r²SCAN gives KCuMnS$_2$ in Cmme an energy above hull of 17 meV/atom, a cohesive energy of 3.80 eV/atom and a density of 3.39 g/cm³.

r2SCAN+rVV10 gives Ba$_{12}$FeSi$_3$S$_{20}$ in Pm an electron mass (at 15° from the normal to the ab plane) of 1.3 m_e and an electron mass (at 15° from a) of 13 m_e.

HSE06 with spin–orbit coupling predicts that holes in Na2O2 in P-62m has a Seebeck coefficient at 600 K (doping 1e+18 per cm³) of 796 μV/K, a Seebeck coefficient at 600 K (doping 1e+19 per cm³) of 598 μV/K, a Seebeck coefficient at 600 K (doping 1e+20 per cm³) of 401 μV/K and a Seebeck coefficient at 600 K (doping 1e+21 per cm³) of 209 μV/K.

r2SCAN+U predicts that Cs$_2$VH$_4$F$_{10}$ in P2$_1$/c has an other spins edge below the valence band top of 2.52 eV and an other spins edge above the conduction band bottom of 0.75 eV.